Formula & Case & Method & Remark & Result \\
\hline
H as an interstitial at the interface of Ti3SiC2(0001) on 4H-SiC(0001) & 3.05×10¹⁴ per cm² & DFT-HSE06 & a nearly equal site gives another shift; the reference site may not be converged; an idealized interface; the same calculation in r2SCAN failed its lab check on Si and Ge & interface segregation energy with respect to a bulk-like site in Ti3SiC2 -0.08 eV \\
substitutional In on the Si site at the TiSi(111)/Si(001) interface & 1.12×10¹⁴ per cm² & DFT-r2SCAN & a nearly equal site gives another shift; the reference site may not be converged; an idealized interface; this method failed its lab check & segregation energy from bulk Si -1.16 eV; interface segregation energy with respect to a bulk-like site in TiSi -1.92 eV; ΔE for impurity transfer (bulk Si → bulk TiSi) 0.76 eV \\
Cl as an interstitial at the interface of Si0.75Ge0.25 on Si(110) & 0.6×10¹⁴ per cm² & DFT-r2SCAN & the alloy is an ordered stand-in & segregation energy from bulk Si -0.14 eV; interface segregation energy with respect to a bulk-like site in Si0.75Ge0.25 -0.01 eV \\
La_Ti substitutional defect at the Si(110)/C49-TiSi2(021) interface & 1.19×10¹⁴ per cm² & DFT-r2SCAN & the contact is strongly strained; an idealized interface; this method failed its lab check & segregation energy E_seg referenced to C49-TiSi2 bulk (negative = favors interface) -3.31 eV \\
B incorporated on Ga or In sites at the In0.5Ga0.5P/GaAs(001) heterojunction interface & 1.56×10¹⁴ per cm² & DFT-r2SCAN & - & interface segregation energy with respect to a bulk-like site in GaAs -0.09 eV; interface segregation energy with respect to a bulk-like site in In0.5Ga0.5P -0.07 eV; partitioning energy (bulk In0.5Ga0.5P minus bulk GaAs) -0.02 eV; band offset shift (In0.5Ga0.5P − GaAs) 0.00 eV \\
interstitial H at the TiGe2(010)/Ge(001) interface & 1.24×10¹⁴ per cm² & DFT-r2SCAN & another sort of site lies lower; the contact is strongly strained; an idealized interface; this method failed its lab check & segregation energy from bulk Ge -1.60 eV; interface segregation energy with respect to a bulk-like site in TiGe2 -0.39 eV; ΔE for impurity transfer (bulk Ge → bulk TiGe2) -1.21 eV \\
As in place of P at the interface of In0.5Al0.5P on In0.5Ga0.5P(001) & 0.78×10¹⁴ per cm² & DFT-r2SCAN & - & interface segregation energy with respect to a bulk-like site in In0.5Ga0.5P 0.00 eV; interface segregation energy with respect to a bulk-like site in In0.5Al0.5P -0.05 eV; band offset shift (In0.5Al0.5P − In0.5Ga0.5P) 0.00 eV \\
In in place of Al or Ga at the interface of AlAs on GaAs(001) & 1.56×10¹⁴ per cm² & DFT-r2SCAN & - & interface segregation energy with respect to a bulk-like site in GaAs -0.05 eV; interface segregation energy with respect to a bulk-like site in AlAs 0.01 eV; partitioning energy (bulk AlAs minus bulk GaAs) -0.07 eV; band offset shift (AlAs − GaAs) 0.01 eV \\